Calculated properties

Crystal, Symmetry, Case, Theory, Remark, Result
CaLa₃Sb₄, "Pm3̄m, #221", -, r2SCAN+rVV10, -, permittivity at 633 nm (ε1) 5.7; permittivity at 633 nm (ε2) 6.9
PtPd2Ni6, C2/m, -, PET-OMat-S (machine-learned potential), -, formation energy 0.01 eV/atom
CuCo₃S₈, "R3̄, #148", -, r2SCAN, -, nearest neighbours (S–S) 2.08 Å; nearest neighbours (Co–S) 2.30 Å; nearest neighbours (Cu–S) 2.43 Å
CaTi2O(PO4)2, Pnma, -, r2SCAN+U, -, electron density of states mass 19 m_e; effective density of conduction states at 300 K 2e+21 per cm³; distance to the next conduction band of its spin 0.00 eV; distance to the conduction bottom of the other spin 0.61 eV; hole mass 9.5 m_e; hole density of states mass 5.8 m_e
Tb₃H₅Se₂, "P6₃/mmc, #194", neutral vacant Tb site (Va(Tb)), r2SCAN, 4f moments left out, change of the net moment by a vacancy 0.00 μB
BaYZn₃GaO₇, "P6₃mc, #186", mobile holes (h⁺), r2SCAN + SOC, -, Seebeck coefficient at 600 K (doping 1e+18 per cm³) 807 μV/K; Seebeck coefficient at 600 K (doping 1e+19 per cm³) 608 μV/K; Seebeck coefficient at 600 K (doping 1e+20 per cm³) 410 μV/K; Seebeck coefficient at 600 K (doping 1e+21 per cm³) 211 μV/K
NiAu₂(NH₃)₂(CN)₄, "C2/c, #15", -, r2SCAN+rVV10, -, distance to the next valence band of its spin 0.63 eV
Cu₂Zn₀.₇₅Mg₀.₂₅SiS₄, "Pmn2₁, #31", random substitutional alloy, HSE06, -, calculated band gap with spin-orbit coupling 2.72 eV; calculated gap bowing 0.27 eV
Ca₃IrC₄, "C2/m, #12", -, r2SCAN, -, lowest optical phonon at the zone centre (negative if imaginary) 98.40 cm⁻¹
Zr₅Sn₃B, "P6₃/mcm, #193", -, r2SCAN, -, plasma energy 2.7 eV; root mean square Fermi speed 0.34 ×10⁶ m/s; coupling weighted logarithmic mean phonon energy 15 meV; coupling weighted root mean square phonon energy 22 meV; lambda times mean square phonon energy 170 meV²; phonon energy below which half of lambda lies 14 meV
Mg₇InSn₂, "I4/mmm, #139", -, r2SCAN, -, interband ε2 (3 eV) 19; interband ε2 (5 eV) 2.7
Sr₃Ag₂Ga₉, "Immm, #71", -, r2SCAN, -, volume 20.8 Å³/atom
Ba₂RhAg, "R3m, #160", -, r2SCAN+rVV10, -, formation energy -0.15 eV/atom
Ti₂Ni₅Ir, "Pbam, #55", 193Ir Mössbauer spectrum, r2SCAN, -, isomer shift against Ir metal (Ir) 1.39 mm/s
HfMn₂Ni₉, "I4/mmm, #139", "I4/mmm ordering, 56% unlike pairs", r2SCAN+rVV10, -, density of states within about 0.4 eV of the Fermi level 0.596 states/eV per atom; spin polarisation near the Fermi level -29.80 %; largest spin moment on one atom 3.725 μB
TiV2SnO, Cmcm, -, r2SCAN, -, volume 14.2 Å³/atom
CoAuCuIn, "P4₂/mmc, #131", -, mBEEF, not the ground state; doubtful, density of states within about 0.4 eV of the Fermi level 0.719 states/eV per atom
AuZnGa₂, "P2₁/m, #11", -, r2SCAN, -, shear modulus 23.5 GPa; Young's modulus 64.8 GPa; Poisson ratio 0.38; density 9.60 g/cm³; hydrostatic bulk modulus 89.1 GPa; universal anisotropy index 4.6
YIn₃S₆, "P2₁/m, #11", "Y-on-In antisite defect (Y(In)), 2e Wyckoff site, (x, y, z) = (0.98, 0.25, 0.7)", r2SCAN with HSE06 band edges, -, transition level above valence band (+1/0) 0.06 eV; transition level below conduction band (+1/0) 1.91 eV
MnScCr₂Te₆, "P3̄1m, #162", -, r2SCANh, the magnetic order is undecided, magnetic moment 1.04 μB/atom
YAgS₂, "C2/m, #12", -, LDA, -, hole mass (harmonic mean over directions) 0.414 m_e
high-barium disilicate, -, "N substituting for O (N(O)), 8f lattice site located at 0.24, 0.44, 0.78", HSE06, -, transition level above valence band (+1/0) 0.64 eV; transition level below conduction band (+1/0) 5.93 eV; transition level above valence band (0/-1) 2.57 eV; transition level below conduction band (0/-1) 4.00 eV
KLiHg₂Br₆, "R3̄, #148", -, r2SCAN+rVV10, -, energy above hull 59 meV/atom; cohesive energy 2.31 eV/atom; density 4.90 g/cm³; formation energy with spin-orbit coupling -1.017 eV/atom
BaPdPt, "Imma, #74", -, r2SCAN, -, bulk modulus 98 GPa